Calculated properties

* FeCo5Ga2 (space group I4/mmm): r2SCAN unit cell volume 187.0 Å³, number of atoms in the cell 16
* SrZrO3 (space group P2_1/m, monoclinic): MACE-MPA-0 (machine-learned potential) volume of the conventional unit cell 192.7 Å³, number of formula units Z 2, volume per atom 19.27 Å³